Simulation summary

| compound | space group | system | method | remark | Sommerfeld coefficient [mJ/(mol K²)] |
|---|---|---|---|---|---|
| RhCo3 | P-6m2 | on the lattice of FeCo3 | PBEsol+DMFT | - | 42.20 |
| hexagonal AlTi2 | P-62m, no. 189 | - | PBEsol+DMFT | - | 5.310 |
| orthorhombic CrB | - | - | PBEsol+DMFT | - | 4.124 |
| tetragonal ZnPdV4 | P4/mmm, no. 123 | - | PBEsol+DMFT | - | 22.050 |
| cubic SnNi4Ag | F-43m, no. 216 | - | PBEsol+DMFT | - | 27.660 |
| rhombohedral Ga4Co3Pt | R3, no. 146 | - | PBEsol+DMFT | - | 29.096 |
| tetragonal NiSc2Li | P4/mmm, no. 123 | on the lattice of MgSc2Ni | PBEsol+DMFT | - | 9.116 |
| tetragonal Ni5Os4 | I4/mmm, no. 139 | - | PBEsol+DMFT | - | 25.218 |
| tetragonal PtPd2V | P4/mmm, no. 123 | - | PBEsol+DMFT | - | 50.28 |
| rhombohedral Cu5PtCo | R3m, no. 160 | +1.2% biaxial strain in the (0001) plane | PBEsol+DMFT | - | 52.794 |
| B2 TiNi | Pm-3m, no. 221 | - | PBEsol+DMFT | - | 7.896 |
| Sc4ZrRh | P4/mmm | - | PBEsol+DMFT | - | 20.154 |
| cubic SnRu | Pm-3m, no. 221 | - | PBEsol+DMFT | - | 0.972 |
| tetragonal Rh2CsAs2 | I4/mmm, no. 139 | - | PBEsol+DMFT | - | 3.660 |
| Fe6ZrGe4 | R-3m | (0001) surface, 6.6 Å film | PBEsol+DMFT | not the ground state | 357.1 |
| tetragonal NiMgSi | P4/nmm, no. 129 | (100) face, 5.8 Å film | PBEsol+DMFT | - | 5.154 |
| orthorhombic MoWC2 | Amm2, no. 38 | - | PBEsol+DMFT | - | 1.732 |
| Co3Cu3Sn2 | Pmmm | -2% uniaxial strain along [010] | PBEsol+DMFT | - | 35.352 |
| hexagonal V2La | P6/mmm, no. 191 | - | PBEsol+DMFT | not the ground state | 18.444 |
| Zr2V2B3 | C2/m | -1% biaxial strain in the (010) plane | PBEsol+DMFT | - | 10.626 |
| cubic Fe4VMg | F-43m, no. 216 | on the lattice of MgTiFe4 | PBEsol+DMFT | - | 85.56 |
| tetragonal AlCuRuPt | P42/mmc, no. 131 | - | PBEsol+DMFT | - | 14.452 |
| LuHf2Ir3Co3In3 | Imm2 | - | PBEsol+DMFT | not the ground state | 76.67 |
| tetragonal NiLaCa2Sr | P4/mmm, no. 123 | -2.25% biaxial strain in the (100) plane | PBEsol+DMFT | - | 7.850 |
| monoclinic Mo3WP6SbAs | Cm, no. 8 | - | PBEsol+DMFT | - | 5.21 |
| orthorhombic Ru4Sr2Si3Ge | Amm2, no. 38 | - | PBEsol+DMFT | - | 8.95 |
| monoclinic Zr2Nb2Se7Te | Pm, no. 6 | - | PBEsol+DMFT | - | 15.47 |
| monoclinic Sn2Au3Co3 | Pm, no. 6 | -2% uniaxial strain along [010] | PBEsol+DMFT | - | 40.944 |
| tetragonal InAu2Ni | P4/mmm, no. 123 | - | PBEsol+DMFT | - | 9.000 |
| HfCuIr2Co2Al2 | P-4m2 | -3% biaxial strain in the (001) plane | PBEsol+DMFT | - | 13.952 |
| monoclinic CoNb3Sb | P21/m, no. 11 | - | PBEsol+DMFT | - | 11.825 |
| monoclinic AlGa2Ni6 | C2/m, no. 12 | - | PBEsol+DMFT | - | 19.035 |